Simulation summary

## Rh4CuGa5 [No. 123]
r²SCAN results
calculated energy band gap: 0.00 eV

## LiMg2Ga [No. 225], hole transport
r2SCAN with spin–orbit coupling results
remark: The undoped crystal's own electrons and holes change the coefficient by 10 μV/K or more up to 10²¹ per cm³ at 300 K, up to 10²¹ at 600 K and up to 10²¹ at 900 K, and the second set's often at heavier doping and lower temperature too. Those values, of which some even have their sign reversed, hang on the overlap, and on giving electrons and holes the same relaxation time. r2SCAN can close a real gap. HSE06 gives these bands no gap
S at carrier concentration 1e+18 cm⁻³ and T = 600 K: -2 uV/K
S at carrier concentration 1e+19 cm⁻³ and T = 600 K: -2 uV/K
S at carrier concentration 1e+20 cm⁻³ and T = 600 K: -1 uV/K
S at carrier concentration 1e+21 cm⁻³ and T = 600 K: 5 uV/K

## Ca3Sb4 [No. 63]
r2SCAN+rVV10 results
bare Drude plasma energy: 2.00 eV
minimum unscreened ħω_p over polarizations: 1.36 eV
ħω of the lowest plasmon: 13.98 eV
opaque-surface solar absorptance α_sol: 49 %
luminous transmittance of a 10 nm thick film: 26 %
width of the hyperbolic region: 0.20 eV

## Ti8Mo2Ir [No. 12]
r²SCAN results
maximum ρλ over the transport axes: 17.1 ×10⁻¹⁶ Ω m²

## MnO(SO4) [No. 2]
r2SCAN+U results
magnetic moment: 0.00 Bohr magnetons per atom

## Mg2CdSeS2 [Cmc21]
HSE06 results
calculated minimum direct band gap: 3.44 eV
calculated SOC-corrected band gap: 3.38 eV

## In4PAsN2 [No. 111]
r²SCAN results
elastic constant C44: 43.83 GPa
ν (Hill average): 0.323
Vickers hardness H_V from an empirical formula: 5.443 GPa
v_L (polycrystal): 4.824 km/s
transverse acoustic velocity v_T in polycrystalline form: 2.467 km/s
θ_D from the mean sound velocity: 299.2 K

## amorphous B60N30C10 at 2.279 g/cm³
r2SCAN+rVV10 results
remark: a learned potential made the glass
Cahill-Pohl lower limit to the thermal conductivity at 300 K: 1.8 W/m·K
high-temperature limit of the Cahill-Pohl minimum thermal conductivity: 3.2 W/m·K
longitudinal acoustic velocity: 11.0 km/s
transverse acoustic velocity: 6.45 km/s

## Ba2SeH2 [No. 139]
PET-OMat-S+D3(BJ) (machine-learned potential) results
K_0: 36 GPa

## Ca5Ga4Pb [No. 123]
r2SCAN+rVV10 results
E_f: -0.52 eV/atom

## Sc6P2OS3 [No. 12]
r²SCAN results
N(E_F): 0.32 per eV per atom

## Mg2NiZn2 [No. 72]
r²SCAN results
width of the hyperbolic region: 0.00 eV
mean ε2 over 800–2500 nm (interband only, no Drude term): 68

## ZnGa10Al2As2Se13 [No. 8]
r2SCAN+rVV10 results
layer exfoliation energy: 19.5 meV Å⁻²

## NaBeP [P-6m2]
mTASK results
remark: doubtful
conduction-band effective mass: 0.74 m0

## Nb2MoO8 [No. 1]
r²SCAN results
E_above_hull: 14 meV/atom
cohesive energy of the solid: 6.33 eV/atom
crystallographic density D_x: 4.39 g cm⁻³

## Y2HfSe5 [Pnma]
r²SCAN results
mean Bader effective charge Q_B of Y: 1.96 e
mean Bader effective charge Q_B of Hf: 2.09 e
mean Bader effective charge Q_B of Se: -1.20 e